Calculated properties

Task: estimate the DFT-r2SCAN result for Ag3TaTe3Se in Pmn21.
Answer: cell volume (16 atoms) 493.1 Å³ and volume per atom 30.82 Å³

Q: What does DFT-r2SCAN give for ThNb2C2 in C2/c?
A: The conventional cell volume is 316.4 Å³, the number of atoms in the cell is 20 and the volume per atom is 15.82 Å³.

Q: What does vdW-DF-cx give for CeAl2 in Fd-3m?
A: The unit cell volume (Z = 8) is 493.2 Å³.

Q: What does DFT-r2SCAN give for La2PtSi2 in C2/m?
A: The conventional cell volume is 465.2 Å³, the number of atoms in the cell is 20 and the volume per atom is 23.26 Å³.

Q: What does PBE+D3(BJ) give for AlBP2 in P-6m2?
A: The unit-cell volume (Z = 1) is 77.50 Å³.

Q: What does DFT-r2SCAN give for RuIn3 in P42/mnm?
A: The unit cell volume (16 atoms) is 361.0 Å³.

Q: What does DFT-r2SCAN give for Ca2ZrGeN4 in I-4?
A: The cell volume V is 237.6 Å³, the number of formula units Z is 2 and the volume per atom is 14.85 Å³.

Task: estimate the r2SCAN0 result for hexagonal Sc3In in P63/mmc.
Answer: conventional cell volume (8 atoms) 184.7 Å³

Task: estimate the DFT-r2SCAN result for Mg2TiIr5Si2 in P4/mbm.
Answer: volume of the conventional unit cell (20 atoms) 298.8 Å³

Task: estimate the PET-OMat-S (machine-learned potential) result for LaPtSn2Si in I4mm.
Answer: unit cell volume 232.7 Å³ and number of atoms in the cell 10

Task: estimate the r2SCANh result for CuTcO4 in P3121.
Answer: cell volume (Z = 3) 297.2 Å³

Task: estimate the DFT-PBEsol result for CoPtSi2Ge2 in R-3m.
Answer: cell volume (hexagonal axes, Z = 3) 272.2 Å³ and volume per atom 15.12 Å³

Task: estimate the r2SCAN+rVV10 result for Ca3AlBi3 in Cmce.
Answer: cell volume 1782 Å³ and number of atoms in the cell 56

Task: estimate the PET-MAD-S 1.6 (machine-learned potential) result for Pt5NiPdSi2 in I-4m2.
Answer: unit cell volume 286.3 Å³ and number of formula units Z 2

Task: estimate the r2SCAN+rVV10 result for Li(NH3)2NH2 in C2221.
Answer: unit-cell volume (Z = 4) 349.0 Å³

Task: estimate the DFT-PBEsol result for Lu4Te3S4 in C2/m.
Answer: volume of the conventional unit cell (Z = 2) 554.2 Å³ and volume per atom 25.19 Å³